Simulation summary

Cs2PdBr4 (P4/mmm)
functional: PET-OMAD-S (machine-learned potential)
volume of the conventional unit cell (Z = 1): 284.5 Å³

Ir₂RhAl₃ (P4/mmm)
functional: PBEsol
volume of the conventional unit cell: 79.65 Å³
number of atoms in the cell: 6
volume per atom: 13.28 Å³

BeMg₂ZnSeTe₃ (Amm2)
functional: HSE06
volume of the conventional unit cell: 445.2 Å³
number of atoms in the cell: 16

ZrTi₂Mo₂N₅ (C2/m)
functional: r²SCAN
volume of the conventional unit cell: 207.4 Å³
number of formula units Z: 2
volume per atom: 10.37 Å³

Fe3PtN (Pm-3m)
functional: r²SCAN
volume of the conventional unit cell (5 atoms): 56.91 Å³

GeSi5 (Imm2)
functional: PBEsol
volume of the conventional unit cell (12 atoms): 245.0 Å³
volume per atom: 20.41 Å³

Cs2Ba2PAs (P4mm)
functional: HSE06
volume of the conventional unit cell: 267.5 Å³
number of formula units Z: 1

Mn₂CrCl₆ (Pnnm)
functional: r2SCAN+U
volume of the conventional unit cell (Z = 2): 412.6 Å³
volume per atom: 22.92 Å³

Mg₃Zn₅S₆Te₂ (P3m1)
functional: PET-OMAD-S (machine-learned potential)
volume of the conventional unit cell: 361.9 Å³
number of formula units Z: 1
volume per atom: 22.62 Å³

Cs₂CdI₄ (Cmc2₁)
functional: r2SCAN+rVV10
volume of the conventional unit cell: 1465 Å³
number of formula units Z: 4

BaTi₂Se₅ (P3̄m1)
functional: r²SCAN
volume of the conventional unit cell: 800.6 Å³
number of formula units Z: 4

V₂Ni₃Zn (P4/mmm)
functional: PET-OMat-S (machine-learned potential)
volume of the conventional unit cell (Z = 1): 71.52 Å³

Rb3MnSc2S6 (C2/m)
functional: r²SCAN
volume of the conventional unit cell: 572.2 Å³
number of formula units Z: 2

chi-WCo₃
functional: r²SCAN
volume of the conventional unit cell (Z = 2): 92.00 Å³

Ti₅Nb₄Al (P4/mmm)
functional: r²SCAN
volume of the conventional unit cell (10 atoms): 171.7 Å³

MnCoSb₂ (P3̄m1)
functional: r²SCAN
volume of the conventional unit cell (Z = 1): 75.96 Å³